Calculated properties

## monoclinic Rb$_{2}$TiBr$_{4}$I$_{2}$ [C2/m]
HSE06 results
conventional cell volume: 671.6 Å³
number of atoms in the cell: 18

## monoclinic Ti$_{8}$Al$_{2}$Sn$_{3}$N$_{4}$ [Pm]
r2SCAN results
unit cell volume: 484.8 Å³
number of formula units Z: 2

## monoclinic Ta$_{4}$SiC [P2/m]
r2SCAN results
unit cell volume: 95.45 Å³
number of formula units Z: 1
volume per atom: 15.91 Å³

## orthorhombic Zr$_{2}$PtPd [Pmn2$_{1}$]
PBEsol results
unit cell volume (8 atoms): 148.6 Å³
volume per atom: 18.57 Å³

## trigonal GaAl$_{5}$P$_{5}$As [P3m1]
PET-OMAD-S (machine-learned potential) results
volume of the unit cell: 249.6 Å³
number of atoms in the cell: 12
volume per atom: 20.80 Å³

## RbTiF₅ [Imma]
r2SCAN+U results
unit-cell volume: 461.4 Å³
number of formula units Z: 4

## tetragonal Bi$_{2}$RuTiO$_{6}$ [P4/mmm]
SevenNet-l3i5 (machine-learned potential) results
cell volume V: 125.0 Å³
number of formula units Z: 1

## trigonal YGdO$_{3}$ [P3m1]
PET-OMat-S+D3(BJ) (machine-learned potential) results
volume of the unit cell (Z = 1): 68.92 Å³

## cubic barium dichloride [Fm$\bar{3}$m]
LDA results
conventional cell volume: 363.7 Å³
number of formula units Z: 4
volume per atom: 30.31 Å³

## LaScTe3 [Pnma]
BEEF-vdW results
volume of the unit cell (20 atoms): 652.8 Å³

## rhombohedral SnS$_{2}$ (stannic sulfide) [R$\bar{3}$m]
r2SCAN+rVV10 results
cell volume V (hexagonal axes): 416.4 Å³
number of formula units Z: 6

## rhombohedral Sc$_{2}$PbSnO$_{6}$ [R$\bar{3}$]
BLYP results
unit-cell volume (hexagonal axes, Z = 3): 458.8 Å³

## monoclinic Na$_{2}$ZnAsH [P2$_{1}$/m]
r2SCAN results
cell volume V (Z = 2): 180.7 Å³

## ZnMn4O5 [I-4]
r2SCAN+U results
unit cell volume (20 atoms): 259.2 Å³

## tetragonal LuNbO$_{4}$ (lutetium orthoniobate) [P4/nbm]
r2SCAN results
unit cell volume (12 atoms): 140.3 Å³

## hexagonal Nb$_{3}$Ti$_{3}$Ge$_{2}$Si [P$\bar{6}$2m]
PET-OMat-S (machine-learned potential) results
unit cell volume (9 atoms): 147.6 Å³